First-principles data

| Formula | Space group | Method | Remark | Result |
|---|---|---|---|---|
| Ga4SiO8 | C2/m | MACE-MPA-0 (machine-learned potential) | - | conventional cell volume (26 atoms) 282.3 Å³ |
| cubic Al1 O4 V1 | F$\bar{4}$3m | DFT (LDA) | - | conventional cell volume (Z = 4) 492.2 Å³; volume per atom 20.51 Å³ |
| monoclinic Bi4 Ca1 In2 Sr2 | C2/m | r²SCAN+rVV10 | - | conventional cell volume (Z = 2) 591.3 Å³; volume per atom 32.85 Å³ |
| rhombohedral Ba3 O8 P2 | R$\bar{3}$m | DFT-r2SCAN | - | conventional cell volume (hexagonal axes) 574.6 Å³; number of atoms in the cell 39 |
| tetragonal Cu1 Rh2 Zr3 | P4/mmm | DFT-r2SCAN | - | conventional cell volume 105.1 Å³; number of atoms in the cell 6 |
| tetragonal Be1 Ni2 Si1 | P4/mmm | vdW-DF2 | - | conventional cell volume 42.65 Å³; number of atoms in the cell 4 |
| hexagonal CsMgCl$_{3}$ | P6$_{3}$/mmc | PET-OMat-S+D3(BJ) (machine-learned potential) | - | conventional cell volume (Z = 2) 281.2 Å³ |
| corundum-type Mg$_{4}$Nb$_{2}$O$_{9}$ | - | r²SCAN+rVV10 | - | conventional cell volume (Z = 2) 320.4 Å³ |
| cubic Au1 Pd5 Se8 | F$\bar{4}$3m | DFT-r2SCAN | - | conventional cell volume (Z = 4) 1200 Å³ |
| monoclinic MnAsO$_{4}$·H$_{2}$O | C2/c | r²SCAN+U+rVV10 | - | conventional cell volume (36 atoms) 376.6 Å³; volume per atom 10.46 Å³ |
| tetragonal Al1 In1 S4 Zn1 | I$\bar{4}$ | r²SCAN+rVV10 | - | conventional cell volume 311.8 Å³; number of formula units Z 2 |
| hexagonal Ge1 Ni1 Ru1 | P6$_{3}$/mmc | DFT (LDA) | - | conventional cell volume 75.24 Å³; number of atoms in the cell 6; volume per atom 12.54 Å³ |
| monoclinic Ru1 Sb2 Te1 | P2$_{1}$/c | DFT-r2SCAN | - | conventional cell volume 814.1 Å³; number of atoms in the cell 32 |
| clinopyroxene LiCrGe$_{2}$O$_{6}$ | P2$_{1}$/c | revPBE+D3 | - | conventional cell volume (40 atoms) 436.8 Å³; volume per atom 10.92 Å³ |
| LaInO | P4/nmm | DFT-r2SCAN | - | conventional cell volume (6 atoms) 143.4 Å³ |
| hexagonal Pb3 Zn1 | P6$_{3}$/mmc | DFT-PBE | - | conventional cell volume (Z = 2) 228.8 Å³ |
| trigonal Al1 O3 Sn1 | P$\bar{3}$1m | vdW-DF3-opt1 | - | conventional cell volume 138.8 Å³; number of formula units Z 2; volume per atom 13.88 Å³ |
| tetragonal Si3 Sr1 W5 | P4mm | DFT-r2SCAN | - | conventional cell volume (18 atoms) 314.8 Å³ |
| tetragonal Cr1 Ga1 Mg1 O4 | P4$_{1}$22 | r²SCAN+U | - | conventional cell volume (Z = 4) 283.1 Å³ |
| orthorhombic Hf3 O8 Zr1 | C222 | DFT-PBEsol | - | conventional cell volume 333.0 Å³; number of formula units Z 2 |
| TiWSi4 | F222 | DFT (LDA) | - | conventional cell volume (Z = 4) 320.7 Å³ |
| hexagonal P1 Pb1 Zr2 | P6$_{3}$/mmc | DFT-PBEsol | - | conventional cell volume (8 atoms) 169.8 Å³; volume per atom 21.23 Å³ |
| cubic Al1 C2 Sn1 Ti6 | Fm$\bar{3}$m | DFT (LDA) | - | conventional cell volume (40 atoms) 564.6 Å³ |
| Pu2C3-type Lu$_{2}$C$_{3}$ | - | PET-OMat-S (machine-learned potential) | - | conventional cell volume 512.1 Å³; number of formula units Z 8 |
| rock-salt CsCl | Fm$\bar{3}$m | PBE+D3 | - | conventional cell volume (8 atoms) 357.6 Å³; volume per atom 44.70 Å³ |
| BaCdBiF | P4/nmm | CHGNet 0.3.0 (machine-learned potential) | doubtful: it relaxed to a cell whose proportions differ from the given one's by over 8% | conventional cell volume 228.6 Å³; number of atoms in the cell 8 |
| monoclinic Au1 Nb8 Ni3 | C2/m | MACE-MPA-0 (machine-learned potential) | - | conventional cell volume (24 atoms) 390.4 Å³; volume per atom 16.27 Å³ |
| tetragonal B3 N1 | P$\bar{4}$m2 | DFT-r2SCAN | - | conventional cell volume (Z = 1) 26.80 Å³; volume per atom 6.700 Å³ |
| orthorhombic Cu1 Se3 Sr1 Y1 | Cmcm | PET-OMat-S (machine-learned potential) | - | conventional cell volume 592.8 Å³; number of formula units Z 4; volume per atom 24.70 Å³ |
| TiNbAl6 | Cmmm | DFT-r2SCAN | - | conventional cell volume (Z = 6) 754.3 Å³; volume per atom 15.71 Å³ |
| LaOH | F-43m | SOGGA11 | - | conventional cell volume (Z = 4) 179.6 Å³ |
| rhombohedral Mg1 N2 Zr1 | R$\bar{3}$m | DFT-r2SCAN | - | conventional cell volume (hexagonal axes) 137.3 Å³; number of formula units Z 3 |